First-principles data

When cubic La$_3$As$_5$O$_{12}$ (I$\bar{4}$3m, cubic) is calculated with r2SCAN (remark: has imaginary modes; without LO-TO splitting), the highest zone-center phonon is 769 cm-1.
We ran r2SCAN+rVV10 on orthorhombic NaLaAu$_2$As$_2$ (Pnnm, orthorhombic) and found that its magnetic moment is 0.00 μB/atom.
When tetragonal Y$_2$IrAgC(001) surface (P4/mmm, tetragonal) (IrAg termination above Y$_2$C) is calculated with r2SCAN, the work function is 3.72 eV.
When monoclinic Ba$_2$Ag$_2$Bi$_2$SeS$_5$ (Pm, monoclinic) is calculated with SCAN+rVV10, the electron effective mass is 0.35 m_e.
When rhombohedral LaSc$_2$Ag$_2$Sn$_2$ (R$\bar{3}$m, rhombohedral) is calculated with r2SCAN, the nearest neighbours (Sc–Ag) is 2.81 Å, the nearest neighbours (Ag–Sn) is 2.88 Å and the nearest neighbours (La–Sn) is 3.37 Å.
When Sr2MgRh4Ge3 (P-4m2) is calculated with r2SCAN, the resistivity times mean free path along worst axis is 22.6 ×10⁻¹⁶ Ω m².
Experiment gives Co2MnGa (Fm-3m) a saturation moment per atom of 1.02 μB. When Heusler Co2MnGa (Fm-3m) is calculated with rVV10, the magnetic moment is 1.02 μB/atom.
We ran PET-OMat-S (machine-learned potential) on orthorhombic Ni$_3$GeS$_4$ (Pmm2, orthorhombic) and found that its volume is 17.1 Å³/atom.